{"compound": "La6ZnGa5", "space_group": "Immm", "method": "r²SCAN", "number of 5d electrons per lanthanum atom in filled states": 2.2, "lanthanum 5d band centre (filled states only, Fermi level at zero) [eV]": -1.79, "number of 4f electrons per lanthanum atom in filled states": 0.2, "lanthanum 4f band centre (filled states only, Fermi level at zero) [eV]": -0.92, "number of 3d electrons per zinc atom in filled states": 9.9, "zinc 3d band centre (filled states only, Fermi level at zero) [eV]": -7.19}
{"compound": "C₇H₁₄ClNO₆", "space_group": "P1̄, #2", "method": "r2SCAN+rVV10", "number of 2p electrons per carbon atom in filled states": 2.6, "band center ε_2p − E_VBM of occupied C states [eV]": -5.04, "number of 1s electrons per hydrogen atom in filled states": 0.6, "band center ε_1s − E_VBM of occupied H states [eV]": -5.07, "number of 2p electrons per oxygen atom in filled states": 4.6, "band center ε_2p − E_VBM of occupied O states [eV]": -3.84}
{"compound": "PdRh₂La₂", "space_group": "Immm, #71", "method": "r²SCAN", "number of 4d electrons per palladium atom in filled states": 9.3, "palladium 4d band centre (filled states only, Fermi level at zero) [eV]": -2.86}
{"compound": "Ir₂NbTaLa", "space_group": "I4̄m2, #119", "method": "r²SCAN", "number of 4d electrons per niobium atom in filled states": 4.2, "niobium 4d band centre (filled states only, Fermi level at zero) [eV]": -2.95, "number of 5d electrons per iridium atom in filled states": 7.8, "iridium 5d band centre (filled states only, Fermi level at zero) [eV]": -3.77}
{"compound": "Sc₃Fe₂B₂N₃", "space_group": "I4/mmm, #139", "method": "r²SCAN", "number of 2p electrons per nitrogen atom in filled states": 4.2, "nitrogen 2p band centre (filled states only, Fermi level at zero) [eV]": -4.43}
{"compound": "Pd₂NiF₉", "space_group": "P321, #150", "method": "r2SCAN+U", "number of 3d electrons per nickel atom in filled states": 8.0, "band center ε_3d − E_VBM of occupied Ni states [eV]": -3.55, "number of 4d electrons per palladium atom in filled states": 7.7, "band center ε_4d − E_VBM of occupied Pd states [eV]": -4.04, "number of 2p electrons per fluorine atom in filled states": 5.6, "band center ε_2p − E_VBM of occupied F states [eV]": -4.36}
{"compound": "BaAuSn2", "space_group": "Cmcm", "method": "r²SCAN", "number of 5p electrons per tin atom in filled states": 3.1, "tin 5p band centre (filled states only, Fermi level at zero) [eV]": -2.93}
{"compound": "Al₅ZnHf₂", "space_group": "Pbam, #55", "method": "r²SCAN", "number of 5d electrons per hafnium atom in filled states": 3.7, "hafnium 5d band centre (filled states only, Fermi level at zero) [eV]": -2.84, "number of 3d electrons per zinc atom in filled states": 9.9, "zinc 3d band centre (filled states only, Fermi level at zero) [eV]": -8.00, "number of 3p electrons per aluminum atom in filled states": 2.2, "aluminum 3p band centre (filled states only, Fermi level at zero) [eV]": -4.17}
{"compound": "silver sulfide (Ag₂S)", "space_group": "P2₁2₁2₁, #19", "method": "r²SCAN", "number of 4d electrons per silver atom in filled states": 9.8, "silver 4d band centre (filled states only, Fermi level at zero) [eV]": -3.94, "number of 3p electrons per sulfur atom in filled states": 4.9, "sulfur 3p band centre (filled states only, Fermi level at zero) [eV]": -3.27}
{"compound": "Ti4Fe5Zn", "space_group": "P4/mmm", "method": "r²SCAN", "number of 3d electrons per titanium atom in filled states": 3.0, "titanium 3d band centre (filled states only, Fermi level at zero) [eV]": -1.92, "number of 3d electrons per iron atom in filled states": 6.8, "iron 3d band centre (filled states only, Fermi level at zero) [eV]": -2.28, "number of 3d electrons per zinc atom in filled states": 9.9, "zinc 3d band centre (filled states only, Fermi level at zero) [eV]": -7.50}
{"compound": "TaFr₂F₇", "space_group": "C2/c, #15", "method": "r²SCAN", "number of 5d electrons per tantalum atom in filled states": 2.0, "band center ε_5d − E_VBM of occupied Ta states [eV]": -3.48, "number of 2p electrons per fluorine atom in filled states": 5.6, "band center ε_2p − E_VBM of occupied F states [eV]": -1.77}
{"compound": "KP", "space_group": "P212121", "method": "r2SCAN+rVV10", "number of 3p electrons per potassium atom in filled states": 6.0, "band center ε_3p − E_VBM of occupied K states [eV]": -14.78, "number of 3p electrons per phosphorus atom in filled states": 4.0, "band center ε_3p − E_VBM of occupied P states [eV]": -2.62}
{"compound": "Eu₃P₆O₆N₈", "space_group": "P3̄, #147", "method": "r²SCAN", "number of 5d electrons per europium atom in filled states": 0.7, "band center ε_5d − E_VBM of occupied Eu states [eV]": -6.92, "number of 4f electrons per europium atom in filled states": 7.0, "band center ε_4f − E_VBM of occupied Eu states [eV]": -0.25, "number of 3p electrons per phosphorus atom in filled states": 1.1, "band center ε_3p − E_VBM of occupied P states [eV]": -9.58}
{"compound": "tetragonal cesium bifluoride", "method": "r²SCAN", "number of 5p electrons per cesium atom in filled states": 6.0, "band center ε_5p − E_VBM of occupied Cs states [eV]": -4.30, "number of 1s electrons per hydrogen atom in filled states": 0.3, "band center ε_1s − E_VBM of occupied H states [eV]": -4.61, "number of 2p electrons per fluorine atom in filled states": 5.7, "band center ε_2p − E_VBM of occupied F states [eV]": -0.90}
{"compound": "SnW₃P₆O₂₄", "space_group": "P1, #1", "method": "r2SCAN+U", "number of 3p electrons per phosphorus atom in filled states": 1.0, "band center ε_3p − E_VBM of occupied P states [eV]": -7.22, "number of 2p electrons per oxygen atom in filled states": 5.0, "band center ε_2p − E_VBM of occupied O states [eV]": -4.97}
{"compound": "Li4Mn3Ti3Sn2O16", "space_group": "Cm", "method": "r2SCAN+U", "number of 3d electrons per manganese atom in filled states": 5.0, "band center ε_3d − E_VBM of occupied Mn states [eV]": -4.16, "number of 3d electrons per titanium atom in filled states": 1.9, "band center ε_3d − E_VBM of occupied Ti states [eV]": -5.22, "number of 5s electrons per tin atom in filled states": 0.6, "band center ε_5s − E_VBM of occupied Sn states [eV]": -8.25}
{"compound": "Pb₂K₅S₅", "space_group": "C2/m, #12", "method": "r2SCAN+rVV10", "number of 3p electrons per potassium atom in filled states": 6.0, "potassium 3p band centre (filled states only, Fermi level at zero) [eV]": -14.34, "number of 6s electrons per lead atom in filled states": 1.8, "lead 6s band centre (filled states only, Fermi level at zero) [eV]": -7.97, "number of 6p electrons per lead atom in filled states": 1.8, "number of 3p electrons per sulfur atom in filled states": 5.0}
{"compound": "Co₃(SeO₃)₃·H₂O", "space_group": "P1̄, #2", "method": "r2SCAN+U", "number of 3d electrons per cobalt atom in filled states": 7.2, "band center ε_3d − E_VBM of occupied Co states [eV]": -2.49, "number of 1s electrons per hydrogen atom in filled states": 0.4, "band center ε_1s − E_VBM of occupied H states [eV]": -7.77, "number of 4p electrons per selenium atom in filled states": 2.1, "band center ε_4p − E_VBM of occupied Se states [eV]": -5.35}
{"compound": "Cr₃W₂Ge", "space_group": "R3̄m, #166", "method": "r²SCAN", "number of 4p electrons per germanium atom in filled states": 3.0, "germanium 4p band centre (filled states only, Fermi level at zero) [eV]": -4.97}
{"compound": "C₈H₁₂Cu₂O₈P₂", "space_group": "P2₁/c, #14", "method": "r2SCAN+rVV10", "number of 3d electrons per copper atom in filled states": 9.2, "band center ε_3d − E_VBM of occupied Cu states [eV]": -2.19, "number of 1s electrons per hydrogen atom in filled states": 0.6, "band center ε_1s − E_VBM of occupied H states [eV]": -5.96, "number of 2p electrons per carbon atom in filled states": 3.0, "band center ε_2p − E_VBM of occupied C states [eV]": -4.53}
{"compound": "AgNi₆La₁₂", "space_group": "Im3̄, #204", "method": "r²SCAN", "number of 4d electrons per silver atom in filled states": 9.8, "silver 4d band centre (filled states only, Fermi level at zero) [eV]": -4.57}
{"compound": "CuPd₄La", "space_group": "P6̄m2, #187", "method": "r²SCAN", "number of 5d electrons per lanthanum atom in filled states": 1.9, "lanthanum 5d band centre (filled states only, Fermi level at zero) [eV]": -2.80, "number of 4f electrons per lanthanum atom in filled states": 0.2, "lanthanum 4f band centre (filled states only, Fermi level at zero) [eV]": -2.11, "number of 4d electrons per palladium atom in filled states": 9.3, "palladium 4d band centre (filled states only, Fermi level at zero) [eV]": -2.74}
{"compound": "La2Ni5Ga3", "space_group": "Ibam", "method": "r²SCAN", "number of 5d electrons per lanthanum atom in filled states": 2.3, "lanthanum 5d band centre (filled states only, Fermi level at zero) [eV]": -2.68, "number of 4f electrons per lanthanum atom in filled states": 0.2, "lanthanum 4f band centre (filled states only, Fermi level at zero) [eV]": -1.72, "number of 3d electrons per nickel atom in filled states": 8.9, "nickel 3d band centre (filled states only, Fermi level at zero) [eV]": -1.82}
{"compound": "Ga₂InMg₃", "space_group": "P4/mmm, #123", "method": "r²SCAN", "number of 4p electrons per gallium atom in filled states": 2.8, "gallium 4p band centre (filled states only, Fermi level at zero) [eV]": -2.99}